Calculated properties

compound  symmetry  theory  result
FeMn₃S₆  R3̄  Boltzmann equation in r2SCAN+rVV10  off-diagonal share of the phonon thermal conductivity at 300 K (r2SCAN including dispersion interactions) 15.26 %; mean phonon Γ/ω (r2SCAN+vdW, 300 K) 4.4 %
1T-rhodium ditelluride  -  r2SCAN+rVV10  heat of formation -0.4 eV per atom
Al₂Si₂O₉H₄  Cc  r2SCAN+rVV10  O 2p PDOS per atom integrated over occupied states 5.1; occupied O 2p band center relative to the valence band maximum -2.90 eV
Ga₂Pt₂MgCa  P3̄m1  r2SCAN  calcium 3d density of states at the Fermi energy per eV per calcium atom 0.28; platinum 5d density of states at the Fermi energy per eV per platinum atom 0.26; gallium 4s density of states at the Fermi energy per eV per gallium atom 0.074; gallium 4p density of states at the Fermi energy per eV per gallium atom 0.61